Calculated properties

CsOH·2H2O (space group P4mm) | r²SCAN+rVV10 | unit cell volume: 97.11 Å³ | number of formula units Z: 1
Al3Ba6GaGe2Si2 (space group P1) | MACE-MPA-0 (machine-learned potential) | unit cell volume: 440.0 Å³ | number of formula units Z: 1